Compound, Space group, Case, Theory, Remark, Result
Eu2Cd2As3, C2/m, -, r2SCAN+rVV10, "metallic, and in good metals electrons carry most of the heat", K/μ 1.67; longitudinal wave velocity 3.70 km s⁻¹; transverse sound velocity 2.14 km s⁻¹; mean sound velocity vm 2.37 km s⁻¹; Debye characteristic temperature 242 K; theoretical minimum κL 0.52 W/(m K)
Hf4ZrN5, I4/m, "(100) surface, ending in half a plane of ZrN over HfN", DFT (r2SCAN), -, electron work function 2.44 eV